First-principles data

We ran r²SCAN on Sc2WO6 (P4_2/mnm) (at 600 K) and found that its lattice contribution to the thermal conductivity parallel to a is 5.0 W m⁻¹ K⁻¹, its b-direction phonon thermal conductivity kph is 5.0 W m⁻¹ K⁻¹ and its lattice thermal conductivity κl in the c direction is 4.7 W m⁻¹ K⁻¹. We ran r²SCAN on La3MnGaS7 (P6_3) (at 300 K) and found that its lattice contribution to the thermal conductivity parallel to a is 1.6 W m⁻¹ K⁻¹, its b-direction phonon thermal conductivity kph is 1.6 W m⁻¹ K⁻¹ and its lattice thermal conductivity κl in the c direction is 2.4 W m⁻¹ K⁻¹. We ran r²SCAN on Sr4AlTaO8 (Cmmm) (at 300 K) and found that its lattice contribution to the thermal conductivity parallel to a is 6.6 W m⁻¹ K⁻¹, its b-direction phonon thermal conductivity kph is 5.4 W m⁻¹ K⁻¹ and its lattice thermal conductivity κl in the c direction is 6.5 W m⁻¹ K⁻¹. When TaPt2 (Cmcm) (at 600 K) is calculated with r²SCAN (remark: metallic, and in good metals electrons carry most of the heat; by r2SCAN, their part is 32 W/(m K) at 300 K; the lattice part leaves out scattering by electrons, so may be too high), the lattice contribution to the thermal conductivity parallel to a is 1.4 W m⁻¹ K⁻¹, the b-direction phonon thermal conductivity kph is 1.4 W m⁻¹ K⁻¹ and the lattice thermal conductivity κl in the c direction is 1.4 W m⁻¹ K⁻¹. We ran r²SCAN on triclinic SmBO3 (at 300 K) and found that its phonon thermal conductivity (κph) is 3.1 W m⁻¹ K⁻¹, its monoisotopic lattice thermal conductivity is 3.1 W m⁻¹ K⁻¹, its lattice contribution to the thermal conductivity with 100 nm grains is 2.5 W m⁻¹ K⁻¹, its phonon thermal diffusivity is 1.3 mm²/s, its CV per unit volume is 2.32 MJ/(m³ K) and its heat-capacity-weighted mean anharmonic linewidth relative to frequency (%) is 2.6. When BaMnSe2 (P2_1/c) (at 300 K) is calculated with r2SCAN+rVV10, the lattice contribution to the thermal conductivity parallel to a is 1.2 W m⁻¹ K⁻¹, the b-direction phonon thermal conductivity kph is 1.6 W m⁻¹ K⁻¹ and the lattice thermal conductivity κl in the c direction is 1.7 W m⁻¹ K⁻¹. When Li2BaBe4O6 (P4/ncc) (at 300 K) is calculated with r²SCAN, the phonon thermal conductivity (κph) is 4.8 W m⁻¹ K⁻¹, the monoisotopic lattice thermal conductivity is 4.8 W m⁻¹ K⁻¹, the lattice contribution to the thermal conductivity with 100 nm grains is 3.7 W m⁻¹ K⁻¹, the phonon thermal diffusivity is 1.6 mm²/s, the CV per unit volume is 2.94 MJ/(m³ K) and the heat-capacity-weighted mean anharmonic linewidth relative to frequency (%) is 2.1. We ran r²SCAN on LaTaO4 (P2/c) (at 600 K) and found that its phonon thermal conductivity (κph) is 3.2 W m⁻¹ K⁻¹, its monoisotopic lattice thermal conductivity is 3.2 W m⁻¹ K⁻¹, its lattice contribution to the thermal conductivity with 100 nm grains is 2.6 W m⁻¹ K⁻¹, its phonon thermal diffusivity is 1.2 mm²/s, its CV per unit volume is 2.79 MJ/(m³ K) and its heat-capacity-weighted mean anharmonic linewidth relative to frequency (%) is 4.3. We ran r2SCAN+rVV10 on Mn2HfTe4 (C2/m) (at 600 K) and found that its lattice contribution to the thermal conductivity parallel to a is 0.66 W m⁻¹ K⁻¹, its b-direction phonon thermal conductivity kph is 1.0 W m⁻¹ K⁻¹ and its lattice thermal conductivity κl in the c direction is 0.60 W m⁻¹ K⁻¹. When BaMgO2 (Cmcm) (at 300 K) is calculated with r²SCAN, the phonon thermal conductivity (κph) is 6.8 W m⁻¹ K⁻¹, the monoisotopic lattice thermal conductivity is 6.8 W m⁻¹ K⁻¹, the lattice contribution to the thermal conductivity with 100 nm grains is 4.8 W m⁻¹ K⁻¹, the phonon thermal diffusivity is 3.1 mm²/s, the CV per unit volume is 2.18 MJ/(m³ K) and the heat-capacity-weighted mean anharmonic linewidth relative to frequency (%) is 2.2. We ran r2SCAN+U on BiCoO(PO4) (P2_1/c) (at 600 K) and found that its phonon thermal conductivity (κph) is 1.4 W m⁻¹ K⁻¹, its monoisotopic lattice thermal conductivity is 1.4 W m⁻¹ K⁻¹, its lattice contribution to the thermal conductivity with 100 nm grains is 1.2 W m⁻¹ K⁻¹, its phonon thermal diffusivity is 0.48 mm²/s, its CV per unit volume is 2.89 MJ/(m³ K) and its heat-capacity-weighted mean anharmonic linewidth relative to frequency (%) is 6.2. We ran r2SCAN+rVV10 on ZnSnAs2 (P-4m2) (at 600 K) and found that its phonon thermal conductivity (κph) is 9.3 W m⁻¹ K⁻¹, its monoisotopic lattice thermal conductivity is 9.5 W m⁻¹ K⁻¹, its lattice contribution to the thermal conductivity with 100 nm grains is 4.8 W m⁻¹ K⁻¹, its phonon thermal diffusivity is 5.7 mm²/s, its CV per unit volume is 1.64 MJ/(m³ K) and its heat-capacity-weighted mean anharmonic linewidth relative to frequency (%) is 2.5. When Sr3Al2N4 (Pnna) (at 600 K) is calculated with r²SCAN, the phonon thermal conductivity (κph) is 2.3 W m⁻¹ K⁻¹, the monoisotopic lattice thermal conductivity is 2.3 W m⁻¹ K⁻¹, the lattice contribution to the thermal conductivity with 100 nm grains is 2.1 W m⁻¹ K⁻¹, the phonon thermal diffusivity is 0.92 mm²/s, the CV per unit volume is 2.46 MJ/(m³ K) and the heat-capacity-weighted mean anharmonic linewidth relative to frequency (%) is 3.9. When NiMnTi2O6 (R3) (at 600 K) is calculated with r2SCAN+U, the phonon thermal conductivity (κph) is 4.5 W m⁻¹ K⁻¹, the monoisotopic lattice thermal conductivity is 4.5 W m⁻¹ K⁻¹, the lattice contribution to the thermal conductivity with 100 nm grains is 3.5 W m⁻¹ K⁻¹, the phonon thermal diffusivity is 1.2 mm²/s, the CV per unit volume is 3.65 MJ/(m³ K) and the heat-capacity-weighted mean anharmonic linewidth relative to frequency (%) is 5.2. When Ba2In2O5 (Ima2) (at 300 K) is calculated with r²SCAN, the lattice contribution to the thermal conductivity parallel to a is 2.7 W m⁻¹ K⁻¹, the b-direction phonon thermal conductivity kph is 2.6 W m⁻¹ K⁻¹ and the lattice thermal conductivity κl in the c direction is 2.9 W m⁻¹ K⁻¹. We ran r2SCAN+rVV10 on CsPSeS2 (Immm) (at 300 K) and found that its lattice contribution to the thermal conductivity parallel to a is 1.1 W m⁻¹ K⁻¹, its b-direction phonon thermal conductivity kph is 0.42 W m⁻¹ K⁻¹ and its lattice thermal conductivity κl in the c direction is 0.63 W m⁻¹ K⁻¹. We ran r²SCAN on CaSnN2 (R-3m) (at 300 K) and found that its lattice contribution to the thermal conductivity parallel to a is 18 W m⁻¹ K⁻¹, its b-direction phonon thermal conductivity kph is 18 W m⁻¹ K⁻¹ and its lattice thermal conductivity κl in the c direction is 12 W m⁻¹ K⁻¹. When AgHf2TeO8 (Cmmm) (at 600 K) is calculated with r²SCAN, the lattice contribution to the thermal conductivity parallel to a is 6.6 W m⁻¹ K⁻¹, the b-direction phonon thermal conductivity kph is 6.4 W m⁻¹ K⁻¹ and the lattice thermal conductivity κl in the c direction is 6.0 W m⁻¹ K⁻¹. When sarcopside-type Ni3(PO4)2 (P2_1/c) (at 300 K) is calculated with r2SCAN+U, the phonon thermal conductivity (κph) is 8.5 W m⁻¹ K⁻¹, the monoisotopic lattice thermal conductivity is 8.5 W m⁻¹ K⁻¹, the lattice contribution to the thermal conductivity with 100 nm grains is 5.3 W m⁻¹ K⁻¹, the phonon thermal diffusivity is 3.3 mm²/s, the CV per unit volume is 2.60 MJ/(m³ K) and the heat-capacity-weighted mean anharmonic linewidth relative to frequency (%) is 1.5. We ran r2SCAN+rVV10 on In(TeO3)Cl (P2_1/c) (at 300 K) and found that its lattice contribution to the thermal conductivity parallel to a is 1.7 W m⁻¹ K⁻¹, its b-direction phonon thermal conductivity kph is 5.3 W m⁻¹ K⁻¹ and its lattice thermal conductivity κl in the c direction is 6.0 W m⁻¹ K⁻¹. We ran r²SCAN on GaAlTeO6 (P42nm) (at 600 K) and found that its lattice contribution to the thermal conductivity parallel to a is 10 W m⁻¹ K⁻¹, its b-direction phonon thermal conductivity kph is 10 W m⁻¹ K⁻¹ and its lattice thermal conductivity κl in the c direction is 11 W m⁻¹ K⁻¹. We ran r²SCAN on CaP (P-62m) (at 300 K) and found that its lattice contribution to the thermal conductivity parallel to a is 8.4 W m⁻¹ K⁻¹, its b-direction phonon thermal conductivity kph is 8.4 W m⁻¹ K⁻¹ and its lattice thermal conductivity κl in the c direction is 9.0 W m⁻¹ K⁻¹. We ran r2SCAN+rVV10 on Cu2ZnSnTe2Se2 (C2) (at 300 K) and found that its lattice contribution to the thermal conductivity parallel to a is 6.8 W m⁻¹ K⁻¹, its b-direction phonon thermal conductivity kph is 7.1 W m⁻¹ K⁻¹ and its lattice thermal conductivity κl in the c direction is 7.2 W m⁻¹ K⁻¹. When PdGeF6 (R-3) (at 300 K) is calculated with r²SCAN, the phonon thermal conductivity (κph) is 7.6 W m⁻¹ K⁻¹, the monoisotopic lattice thermal conductivity is 7.7 W m⁻¹ K⁻¹, the lattice contribution to the thermal conductivity with 100 nm grains is 4.8 W m⁻¹ K⁻¹, the phonon thermal diffusivity is 2.8 mm²/s, the CV per unit volume is 2.69 MJ/(m³ K) and the heat-capacity-weighted mean anharmonic linewidth relative to frequency (%) is 2.3. We ran r2SCAN+U on Fe2(SeO4)3 (R-3) (at 300 K) and found that its phonon thermal conductivity (κph) is 1.3 W m⁻¹ K⁻¹, its monoisotopic lattice thermal conductivity is 1.3 W m⁻¹ K⁻¹, its lattice contribution to the thermal conductivity with 100 nm grains is 1.2 W m⁻¹ K⁻¹, its phonon thermal diffusivity is 0.60 mm²/s, its CV per unit volume is 2.10 MJ/(m³ K) and its heat-capacity-weighted mean anharmonic linewidth relative to frequency (%) is 4.3. We ran r²SCAN on MgHgS2 (Pmc21) (at 300 K) and found that its phonon thermal conductivity (κph) is 1.7 W m⁻¹ K⁻¹, its monoisotopic lattice thermal conductivity is 1.7 W m⁻¹ K⁻¹, its lattice contribution to the thermal conductivity with 100 nm grains is 1.3 W m⁻¹ K⁻¹, its phonon thermal diffusivity is 1.1 mm²/s, its CV per unit volume is 1.55 MJ/(m³ K) and its heat-capacity-weighted mean anharmonic linewidth relative to frequency (%) is 3.6. When Mn2ZrSnO6 (R3) (at 300 K) is calculated with r2SCAN+U, the phonon thermal conductivity (κph) is 7.1 W m⁻¹ K⁻¹, the monoisotopic lattice thermal conductivity is 7.1 W m⁻¹ K⁻¹, the lattice contribution to the thermal conductivity with 100 nm grains is 4.4 W m⁻¹ K⁻¹, the phonon thermal diffusivity is 2.6 mm²/s, the CV per unit volume is 2.74 MJ/(m³ K) and the heat-capacity-weighted mean anharmonic linewidth relative to frequency (%) is 2.4. We ran r²SCAN on Ti2FePtSb2 (I-42d) (at 600 K) and found that its phonon thermal conductivity (κph) is 4.9 W m⁻¹ K⁻¹, its monoisotopic lattice thermal conductivity is 4.9 W m⁻¹ K⁻¹, its lattice contribution to the thermal conductivity with 100 nm grains is 3.3 W m⁻¹ K⁻¹, its phonon thermal diffusivity is 2.2 mm²/s, its CV per unit volume is 2.22 MJ/(m³ K) and its heat-capacity-weighted mean anharmonic linewidth relative to frequency (%) is 1.1. We ran r2SCAN+U on Al4Cr2O9 (P-3c1) (at 300 K) and found that its phonon thermal conductivity (κph) is 28 W m⁻¹ K⁻¹, its monoisotopic lattice thermal conductivity is 28 W m⁻¹ K⁻¹, its lattice contribution to the thermal conductivity with 100 nm grains is 14 W m⁻¹ K⁻¹, its phonon thermal diffusivity is 9.1 mm²/s, its CV per unit volume is 3.06 MJ/(m³ K) and its heat-capacity-weighted mean anharmonic linewidth relative to frequency (%) is 0.66. We ran r2SCAN+rVV10 on MgCd4Se5 (I-4) (at 300 K) and found that its lattice contribution to the thermal conductivity parallel to a is 4.5 W m⁻¹ K⁻¹, its b-direction phonon thermal conductivity kph is 4.5 W m⁻¹ K⁻¹ and its lattice thermal conductivity κl in the c direction is 3.8 W m⁻¹ K⁻¹. We ran r²SCAN on Cu2MgSiSe3S (Cm) (at 300 K) and found that its lattice contribution to the thermal conductivity parallel to a is 4.9 W m⁻¹ K⁻¹, its b-direction phonon thermal conductivity kph is 4.5 W m⁻¹ K⁻¹ and its lattice thermal conductivity κl in the c direction is 4.7 W m⁻¹ K⁻¹. We ran r2SCAN+rVV10 on In2AsP (I-42d) (at 300 K) and found that its phonon thermal conductivity (κph) is 35 W m⁻¹ K⁻¹, its monoisotopic lattice thermal conductivity is 35 W m⁻¹ K⁻¹, its lattice contribution to the thermal conductivity with 100 nm grains is 6.8 W m⁻¹ K⁻¹, its phonon thermal diffusivity is 24 mm²/s, its CV per unit volume is 1.44 MJ/(m³ K) and its heat-capacity-weighted mean anharmonic linewidth relative to frequency (%) is 0.79.